Calculated properties

When intermetallic IrRhZnIn (P-43m) is calculated with HSE06 hybrid DFT, the unit cell volume (Z = 4) is 239.5 Å³.
When intermetallic TaCoNi2 (I4/mmm) is calculated with r2SCAN meta-GGA, the unit cell volume is 96.48 Å³ and the number of formula units Z is 2.
We ran MACE-MPA-0 (machine-learned potential) on PdNiBi2 (P-3m1) and found that its conventional cell volume (Z = 1) is 85.71 Å³.
We ran DFT (PBE) on intermetallic Mn2PtZn (P4mm) (remark: not the ground state) and found that its conventional cell volume (Z = 1) is 56.63 Å³ and its volume per atom is 14.16 Å³.
We ran r2SCAN meta-GGA on KMgP (P4/nmm) and found that its volume of the conventional unit cell is 149.5 Å³ and its number of formula units Z is 2.
When LiTiNO (Pmmn) is calculated with DFT (PBEsol), the conventional cell volume is 71.54 Å³ and the number of formula units Z is 2.
We ran r2SCAN+rVV10 on the calcium praseodymium scandium oxide CaPr2Sc2O7 (Cmc2_1) and found that its cell volume V (48 atoms) is 656.6 Å³.
We ran r2SCAN meta-GGA on the vanadium manganese cobalt silicide VMnCoSi (F-43m) and found that its volume of the unit cell is 177.6 Å³, its number of atoms in the cell is 16 and its volume per atom is 11.10 Å³.
We ran BEEF-vdW on WMo2Pt (Amm2) and found that its unit cell volume is 252.6 Å³ and its number of atoms in the cell is 16.
When CsTm(SO4)2 (P-3m1) is calculated with r2SCAN meta-GGA, the cell volume V (Z = 1) is 216.8 Å³.
We ran vdW-DF3-opt1 on intermetallic SrIrNi (Imma) and found that its cell volume V (12 atoms) is 210.0 Å³ and its volume per atom is 17.50 Å³.
When intermetallic Mg3Cd3Zn4Sn2 (I4/mmm) is calculated with r2SCAN+rVV10, the unit cell volume is 468.4 Å³ and the number of formula units Z is 2.